r²SCAN run on GaAg2Y8 in C2/m finished: energy of formation = -0.3 eV per atom
PBEsol run on ordered Zr0.5Ti0.5Te in P-6m2, 3 + 3 superlattice finished: energy of formation = -0.9 eV per atom